First-principles data

rhombohedral HgInPSe (R3m); B3LYP; conventional cell volume (hexagonal axes, Z = 3): 345.2 Å³
Al3As2Sb (I-4m2); PBE+D4; cell volume V (Z = 2): 297.9 Å³
HYO2 (Pmn21); DFT (LDA); cell volume V: 86.64 Å³; number of formula units Z: 2; volume per atom: 10.83 Å³
monoclinic Zn₆SeTe₅ (C2); Stillinger-Weber (force field); conventional cell volume: 656.7 Å³; number of atoms in the cell: 24
4H-Si; DFT (r2SCAN); unit cell volume: 160.8 Å³; number of atoms in the cell: 8
C49 HfSi₂ (Cmcm); r2SCAN+rVV10; unit cell volume (Z = 4): 192.8 Å³
SnZn2O3 (Immm); PET-OMat-S (machine-learned potential); cell volume V: 149.8 Å³; number of atoms in the cell: 12
W3Mo2S5Se5 (Cm); MACE-MPA-0+D3(BJ) (machine-learned potential); cell volume V: 568.2 Å³; number of formula units Z: 2; volume per atom: 18.94 Å³
rhombohedral C₅N₄ (R3c); DFT (r2SCAN); unit-cell volume (hexagonal axes, Z = 6): 853.2 Å³
trigonal Nb₄Al₂CN (P-3m1); DFT (r2SCAN); unit cell volume: 113.9 Å³; number of atoms in the cell: 8
rhombohedral La₂CoRuO₆ (R-3); r2SCAN+U; conventional cell volume (hexagonal axes, 30 atoms): 371.4 Å³
hexagonal InTe (P6₃/mmc); PBEsol+D3(BJ); unit cell volume (8 atoms): 271.1 Å³